Calculated properties

Crystal, Space group, Functional, Remark, Semilocal Eg(surface)/Eg(bulk) [%]
Ba3Lu2O6, I4/mmm, derived from a search for surface states (r²SCAN), may differ on a face or cut of like energy, 96